* YZrAl₂ (Pmmm): r2SCAN meta-GGA formation energy relative to the convex hull 93 meV per atom, E_coh per atom 4.67 eV atom⁻¹, DOS at EF 0.60 per eV per atom, band-structure Sommerfeld coefficient γ_band 5.64 mJ/(mol K²), theoretical density 4.58 g/cm³
* SrCaPt4 (F-43m): r2SCAN meta-GGA formation energy relative to the convex hull 9 meV per atom, E_coh per atom 5.41 eV atom⁻¹, DOS at EF 0.69 per eV per atom, band-structure Sommerfeld coefficient γ_band 9.72 mJ/(mol K²), theoretical density 13.01 g/cm³, E_form (SOC) -0.947 eV atom⁻¹